Calculated properties

compound, symmetry, theory, average distance from the Au site to its 12 nearest neighbors [angstrom]
Au5Sn, "C2/m, no. 12", DFT-r2SCAN, 2.964